Calculated properties

Task: estimate the r2SCAN+rVV10 result for tetragonal Cu$_{2}$InAlTe$_{4}$ (space group I-4) (at 300 K).
Answer: third-order force as a percentage of the second-order force for classical thermal displacements 21, four-phonon percentage of the total scattering rate of heat-carrying phonons 17 and percentage of lattice thermal conductivity from wave-like tunnelling 1

Task: estimate the r²SCAN result for monoclinic Zr$_{2}$FeGe$_{2}$ (space group C2/m).
Answer: volume per atom 17.3 Å^3/atom

Task: estimate the r²SCAN result for monoclinic U$_{2}$Pu$_{3}$NbN$_{6}$ (space group C2/m).
Answer: volume per atom 14.1 Å^3/atom

Task: estimate the r²SCAN result for orthorhombic LiTlPdO$_{4}$ (space group Imma).
Answer: electric field gradient V$_{zz}$ at Li 0.149 ×10²¹ V/m², (V$_{xx}$ − V$_{yy}$)/V$_{zz}$ at the Li site 1, Li quadrupolar coupling constant C$_{Q}$ (absolute value) 0.144 MHz, max. NQR freq. (Li) 0.083 MHz, electric field gradient V$_{zz}$ at Tl 22.1 ×10²¹ V/m² and (V$_{xx}$ − V$_{yy}$)/V$_{zz}$ at the Tl site 0.93